Simulation summary

1. MgPt2In (Pmm2, #25): r²SCAN colour CIELAB (L*) 82, colour CIELAB (a*) -2, colour CIELAB (b*) 7, colour CIELAB (C*) 7
2. Ba2AgIrO6 (Fm-3m, #225): r²SCAN colour CIELAB (L*) 58, colour CIELAB (a*) -11, colour CIELAB (b*) -12, colour CIELAB (C*) 16